DFT results

r²SCAN+rVV10 gives Sc$_5$SbTe$_4$ in Immm, #71 a unscreened plasma energy of free electrons of 4.57 eV, a least unscreened plasma energy over polarisations of 4.44 eV, a lowest plasmon of 16.92 eV, a sunlight absorbed by an opaque piece of 56 %, a daylight through a 10 nm film of 58 % and a width of hyperbolic range of 0.00 eV.

DFT-r2SCAN gives Mn5Ge in Cmmm a unscreened plasma energy of free electrons of 3.69 eV, a least unscreened plasma energy over polarisations of 3.28 eV, a lowest plasmon of 16.56 eV, a sunlight absorbed by an opaque piece of 45 %, a daylight through a 10 nm film of 25 % and a width of hyperbolic range of 0.00 eV.

r²SCAN+rVV10 predicts that TbSb$_2$ (terbium diantimonide) in Cmce, #64 has a unscreened plasma energy of free electrons of 4.06 eV, a least unscreened plasma energy over polarisations of 1.30 eV, a lowest plasmon of 15.56 eV, a sunlight absorbed by an opaque piece of 45 %, a daylight through a 10 nm film of 34 % and a width of hyperbolic range of 0.51 eV.

DFT-r2SCAN gives Ca4Ag3Au2 in P-3m1 a unscreened plasma energy of free electrons of 4.26 eV, a least unscreened plasma energy over polarisations of 3.91 eV, a lowest plasmon of 3.79 eV, a width of clear window above plasmon of 0.00 eV, a plasmonic quality −ε1/ε2 at 633 nm of 1.0 and a sunlight absorbed by an opaque piece of 30 %.